Simulation summary

| crystal | space group | theory | result |
|---|---|---|---|
| SrTiO3 | P4mm | r²SCAN | percent change in lattice parameter a per 1% change in volume 0.25; % change in c per 1% change in cell volume 0.50 |
| ZrSe3 | P21/m | r2SCAN+rVV10 | percent change in lattice parameter a per 1% change in volume 0.26; percent change in lattice parameter b per 1% change in volume 0.15; % change in c per 1% change in cell volume 0.60 |
| omega-Zr | P6/mmm | r²SCAN | percent change in lattice parameter a per 1% change in volume 0.34; % change in c per 1% change in cell volume 0.31 |
| mercury cadmium telluride (HgCd$_3$Te$_4$) | P$\bar{4}$m2 | r2SCAN+rVV10 | percent change in lattice parameter a per 1% change in volume 0.33; % change in c per 1% change in cell volume 0.33 |
| gadolinium lutetium oxide (GdLuO$_3$) | Pnma | r²SCAN | percent change in lattice parameter a per 1% change in volume 0.20; percent change in lattice parameter b per 1% change in volume 0.52; % change in c per 1% change in cell volume 0.28 |
| yttrium indium telluride (YInTe$_3$) | Ama2 | r2SCAN+rVV10 | percent change in lattice parameter a per 1% change in volume 0.09; percent change in lattice parameter b per 1% change in volume 0.72; % change in c per 1% change in cell volume 0.19 |
| cadmium beryllium telluride (CdBe$_4$Te$_5$) | I$\bar{4}$m2 | r2SCAN+rVV10 | percent change in lattice parameter a per 1% change in volume 0.36; % change in c per 1% change in cell volume 0.29 |
| calcium bismuth oxide (Ca$_4$Bi$_2$O) | I4/mmm | r2SCAN+rVV10 | percent change in lattice parameter a per 1% change in volume 0.31; % change in c per 1% change in cell volume 0.38 |
| vanadium molybdenum oxide (V$_2$MoO$_8$) | Cmm2 | r2SCAN+rVV10 | percent change in lattice parameter a per 1% change in volume 0.06; percent change in lattice parameter b per 1% change in volume 0.05; % change in c per 1% change in cell volume 0.89 |
| Co(VO)$_2$(PO$_4$)$_2$·4H$_2$O | P$\bar{1}$ | r2SCAN+U | percent change in lattice parameter a per 1% change in volume 0.28; percent change in lattice parameter b per 1% change in volume 0.28; % change in c per 1% change in cell volume 0.41 |
| Y2SiO5 | Pnma | r²SCAN | percent change in lattice parameter a per 1% change in volume 0.38; percent change in lattice parameter b per 1% change in volume 0.27; % change in c per 1% change in cell volume 0.35 |
| calcium zinc oxide (CaZn$_3$O$_4$) | Cm | r²SCAN | percent change in lattice parameter a per 1% change in volume 0.39; percent change in lattice parameter b per 1% change in volume 0.28; % change in c per 1% change in cell volume 0.40 |